Simulation summary

PBEsol+SOC gives PtCo4W [F-43m] a magnetization M of 0.42 μB per atom.